| Crystal | Space group | Theory | Cell volume per atom [Å³ per atom] |
|---|---|---|---|
| Y2MnFe3Ge4 | C222 | MACE-MPA-0 (machine-learned potential) | 16.3 |
| Ba2PO3N | Pnma | r²SCAN | 16.0 |
| Na4LiCo3O8 | C2/m | r2SCAN+U | 9.4 |
| MgP2 | I4122 | MACE-MPA-0 (machine-learned potential) | 21.5 |